DFT results

Compound, Symmetry, Theory, Remark, Result
IrMn, #123, PET-OMat-S (machine-learned potential), -, unit cell volume (Z = 1) 26.55 Å³
ZrWSn2S8, C2/m, PET-OMat-S (machine-learned potential), -, unit-cell volume 581.3 Å³; number of atoms in the cell 24
BiCuP2S6, R-3, r2SCAN+rVV10, -, unit-cell volume (hexagonal axes) 1334 Å³; number of formula units Z 6
Fe3CoPdNi, #8, GGA-PBEsol, -, cell volume V 139.5 Å³; number of formula units Z 2; volume per atom 11.63 Å³
MgLaGa2Al, I-4m2, GGA-PBEsol, -, unit cell volume (10 atoms) 208.9 Å³; volume per atom 20.89 Å³
BaCaZnN2, Cmcm, r²SCAN, -, unit cell volume (Z = 4) 389.4 Å³
gallium vanadate, #63, PBEsol+U, -, conventional cell volume 279.3 Å³; number of atoms in the cell 24
Ca2AlOsO6, P21/c, r²SCAN, -, unit cell volume 215.8 Å³; number of atoms in the cell 20; volume per atom 10.79 Å³
La5YO9, #146, GGA-PBE, -, "cell volume V (hexagonal axes, Z = 3) 726.1 Å³"
half-Heusler yttrium platinum bismuthide, -, MACE-MPA-0+D3(BJ) (machine-learned potential), -, cell volume 294.7 Å³; number of formula units Z 4; volume per atom 24.56 Å³
Ge2PtS4Se2, #164, LDA, -, unit cell volume (9 atoms) 169.2 Å³
Mn3Sn, #194, GGA-PBE, -, unit-cell volume 114.8 Å³; number of atoms in the cell 8
HfMn2O6, P-31m, r²SCAN, not the ground state, cell volume (Z = 1) 92.08 Å³
NbW3SSe7, #156, r2SCAN+D3(BJ), -, unit cell volume 246.2 Å³; number of atoms in the cell 12
BaSr2HfB2O8, #164, HSE06, -, conventional cell volume (Z = 1) 171.9 Å³
Hf4CN3, #12, PET-OMat-S (machine-learned potential), -, unit cell volume (16 atoms) 190.3 Å³; volume per atom 11.90 Å³
TaCl3, C2/m, GGA-PBEsol, -, conventional cell volume 390.1 Å³; number of formula units Z 4
LiPtInPb, #216, r2SCAN+rVV10, -, volume of the conventional unit cell (Z = 4) 303.8 Å³; volume per atom 18.99 Å³
Y7ScO12, #15, r²SCAN, -, unit-cell volume 1162 Å³; number of formula units Z 4
Cd3SSe2, #44, Stillinger-Weber (force field), -, unit-cell volume (12 atoms) 320.4 Å³; volume per atom 26.70 Å³
Hg2Mg3S5, R3m, PET-OMat-S (machine-learned potential), -, volume of the conventional unit cell (hexagonal axes) 737.5 Å³; number of formula units Z 3; volume per atom 24.58 Å³
InAlSbAs, Pmn21, r²SCAN, -, unit cell volume 227.8 Å³; number of atoms in the cell 8
AgCu2Al, F-43m, PET-OMat-S (machine-learned potential), -, volume of the conventional unit cell (Z = 4) 223.9 Å³
Zr3TaN, #221, LDA, -, unit cell volume (5 atoms) 86.47 Å³